Calculated properties

According to DFT-r2SCAN, BeHgGe2P4 (#82) has a unit cell volume (Z = 2) of 317.0 Å³.
According to DFT-r2SCAN, filled skutterudite GdFe4P12 has a unit cell volume (34 atoms) of 468.2 Å³.
At the r²SCAN+D3(BJ) level, Ti3VAl2N2 (#156) shows a unit cell volume of 99.63 Å³ and a number of formula units Z of 1.
According to PET-MAD-S 1.6 (machine-learned potential), SnSi2 (#119) has a unit cell volume of 296.5 Å³, a number of formula units Z of 4 and a volume per atom of 24.71 Å³.
At the r²SCAN0+SOC level, Cd4PbS4Se (#160) shows a unit cell volume (hexagonal axes, 30 atoms) of 826.2 Å³.
At the LDA+SOC level, Rb2K2BeAs2 (#166) shows a unit cell volume (hexagonal axes) of 702.1 Å³, a number of atoms in the cell of 21 and a volume per atom of 33.43 Å³.
According to DFT-r2SCAN, RbAlO2 (Pbca) has a unit cell volume of 986.2 Å³ and a number of formula units Z of 16.
According to DFT-r2SCAN, CsCoC4O4 (#82) has a unit cell volume of 368.2 Å³, a number of formula units Z of 2 and a volume per atom of 18.41 Å³.
At the DFT-PBEsol level, MgCu5 (#12) shows a unit cell volume (12 atoms) of 147.2 Å³ and a volume per atom of 12.27 Å³.
At the PBE+D3(BJ) level, ZrS2 (P-3m1) shows a unit cell volume (3 atoms) of 65.36 Å³ and a volume per atom of 21.79 Å³.
According to DFT-PBE, Sr3Hf3Al16 (#12) has a unit cell volume of 910.1 Å³ and a number of formula units Z of 2.
At the DFT-r2SCAN level, Sr6Ca7 (#166) shows a unit cell volume (hexagonal axes, Z = 3) of 1973 Å³.
At the MACE-MPA-0+D3(BJ) (machine-learned potential) level, Hf2SiGeO8 (#82) shows a unit cell volume (24 atoms) of 242.3 Å³.
According to DFT-PBEsol, HfTi3O8 (#71) has a unit cell volume of 260.6 Å³ and a number of formula units Z of 2.
According to DFT (LDA), platinum monoboride (#69) has a unit cell volume of 212.3 Å³ and a number of atoms in the cell of 16.
According to Stillinger-Weber (force field), Zn5S2Se2Te (#44) has a unit cell volume of 459.2 Å³ and a number of formula units Z of 2.
At the DFT-r2SCAN level, BaSr2As2 (#164) shows a unit cell volume of 182.6 Å³, a number of atoms in the cell of 5 and a volume per atom of 36.51 Å³.
According to SevenNet-0 (machine-learned potential), yttrium scandate (#156) has a unit cell volume of 63.48 Å³ and a number of atoms in the cell of 5.
At the DFT-PBEsol level, Ca3La3Pb2 (#166) shows a unit cell volume (hexagonal axes) of 752.3 Å³ and a number of formula units Z of 3.
According to PET-OMAD-S+D3(BJ) (machine-learned potential), C22H16N2 (#14) has a unit cell volume of 766.4 Å³ and a number of formula units Z of 2.
According to DFT-PBEsol, Hf3SnO8 (#21) has a unit cell volume (24 atoms) of 331.4 Å³.
At the GFN1-xTB (tight binding) level, ScGaAl2As4 (#139) shows a unit cell volume (Z = 2) of 243.2 Å³.
According to GFN1-xTB (tight binding), Al4As3Sb (#8) has a unit cell volume of 360.7 Å³, a number of formula units Z of 2 and a volume per atom of 22.54 Å³.
At the PET-MAD-S 1.6 (machine-learned potential) level, CaTcF6 (R-3) shows a unit cell volume (hexagonal axes, Z = 3) of 439.4 Å³ and a volume per atom of 18.31 Å³.